crystal & space group & case & theory & result \\
\hline
Hg2InCl & Cmcm, orthorhombic & - & r²SCAN+rVV10 & N(EF) with SOC 0.13 per eV per atom \\
CuGaOS & P21/c, monoclinic & - & derived from DFT (r²SCAN) & energy gap Eg of the r²SCAN calculation used as input to G₀W₀ 0.44 eV \\
CaMgF4 & Cmc21, orthorhombic & - & r²SCAN shifted to the HSE06 gap & direct absorption edge (α = 1 μm⁻¹) 9.15 eV; calculated blueshift of the absorption onset from the bandgap 0.08 eV; direct absorption edge (α = 10 μm⁻¹) 9.75 eV; direct contribution to the absorption coefficient at 589 nm 0.00 per μm; maximum theoretical PV efficiency for a 0.5-micrometer-thick absorber (direct absorption only) 0.0 % \\
Pd8Se & I4/mmm, tetragonal & - & DFT (r2SCAN) & V/N 15.2 Å³ per atom \\
WSe2 on Mo0.25W0.75Se2 & - & - & HSE06 with r²SCAN's spin-orbit shift & calculated energy gap of the bottom layer 1.741 eV; calculated energy gap of the top layer 1.720 eV \\
Hf2Rh3Pt3 & Pmmm, orthorhombic & - & DFT (r2SCAN) & Hf 5d orbital occupancy per atom 2.9; Hf 5d-band center vs. EF (occupied states) -3.36 eV; Rh 4d orbital occupancy per atom 8.3; Rh 4d-band center vs. EF (occupied states) -2.63 eV; Pt 5d orbital occupancy per atom 8.8; Pt 5d-band center vs. EF (occupied states) -3.83 eV \\
SrCu4BiP2 & P4/mmm, tetragonal & - & DFT (r2SCAN) & N(EF) with SOC 0.30 per eV per atom \\
Yb5Rh4Ge10 & P4/mbm & - & DFT (r2SCAN) & shortest Rh–Ge bond length 2.44 Å; Ge–Ge nearest-neighbor distance 2.46 Å; shortest Yb–Ge bond length 2.91 Å \\
Sm6IrO12 & R-3, rhombohedral & - & r²SCAN shifted to the HSE06 gap & ordinary-ray index of refraction at a wavelength of 589 nm 2.53; n (E ∥ c, λ = 589 nm) 2.55 \\
Ca3Ce2ZrN6 & C2/m, monoclinic & at T = 600 K & DFT (r2SCAN) & lattice thermal conductivity (κl) along [100] 3.5 W/m-K; phonon thermal conductivity along b 3.3 W/m-K; phonon thermal conductivity parallel to c 2.7 W/m-K \\
Cr5Ge3B & P63/mcm, hexagonal & - & DFT (r2SCAN) & calculated bandgap 0.00 eV \\
Zn4P2BrCl & I-4 & - & PBEsol+D3(BJ) & V/N 21.4 Å³ per atom \\